DFT results

- KSnS4 (P21/c): r2SCAN+rVV10 volume of the conventional unit cell 1280 Å³, number of formula units Z 8
- Ba2ZrSi2 (Ibam): r2SCAN+rVV10 volume of the conventional unit cell 677.4 Å³, number of formula units Z 4
- Ni5AgAu2In16 (I222): DFT-r2SCAN unit cell volume (Z = 2) 946.1 Å³
- MnZn (Pm-3m): PET-OMat-S (machine-learned potential) (remark: not the ground state) unit cell volume 27.22 Å³, number of formula units Z 1
- ZrOSe (P213): r2SCAN+rVV10 unit cell volume 197.9 Å³, number of atoms in the cell 12
- CaNF (C2/m): DFT-r2SCAN unit cell volume 511.2 Å³, number of atoms in the cell 36
- NbNO (C2/m): DFT-PBEsol unit cell volume (24 atoms) 320.8 Å³
- BeSn2ZnTe4 (C2/m): DFT-PBEsol cell volume (Z = 2) 406.3 Å³
- Ga4BAs5 (R3m): DFT-PBE unit cell volume (hexagonal axes) 661.9 Å³, number of atoms in the cell 30
- aluminum (Al) (Fm-3m): DFT-PBE cell volume 65.86 Å³, number of atoms in the cell 4
- LiMnSe2 (I-42d): DFT-r2SCAN unit cell volume 381.0 Å³, number of atoms in the cell 16
- BaZrO3 (Pnma): DFT-r2SCAN conventional cell volume (20 atoms) 312.2 Å³
- ordered PbSe0.25S0.75 (Pm-3m): DFT-PBEsol volume of the conventional unit cell (8 atoms) 211.8 Å³
- Na4PdPtSe4 (Cm): SevenNet-0 (machine-learned potential) volume of the conventional unit cell (Z = 2) 466.1 Å³, volume per atom 23.31 Å³
- RbIr4Ge3 (P4/mmm): DFT-r2SCAN unit-cell volume (8 atoms) 161.7 Å³, volume per atom 20.21 Å³
- CaZrSi2 (Amm2): PET-OMat-S (machine-learned potential) unit-cell volume 161.5 Å³, number of atoms in the cell 8
- Er4RhTe3 (P2/c): r2SCAN+rVV10 volume of the unit cell 440.6 Å³, number of atoms in the cell 16
- Pd3S2 (R32): HISS unit-cell volume (hexagonal axes) 255.2 Å³, number of formula units Z 3, volume per atom 17.01 Å³
- Fe3Ir (Fm-3m): DFT-r2SCAN unit-cell volume (Z = 4) 203.5 Å³, volume per atom 12.72 Å³
- Cu3AsS4 (I-42m): HSEsol volume of the unit cell (Z = 2) 283.8 Å³
- A15 V3Ni: SOGGA unit-cell volume (8 atoms) 97.53 Å³
- C14 Laves phase NbFe2 (P63/mmc): DFT-r2SCAN unit cell volume (12 atoms) 164.6 Å³, volume per atom 13.72 Å³
- Rh2NiZn3 (P4/mmm): DFT-PBEsol unit cell volume 75.46 Å³, number of formula units Z 1
- SiC (Pbam): DFT-HSE06 cell volume V (16 atoms) 167.7 Å³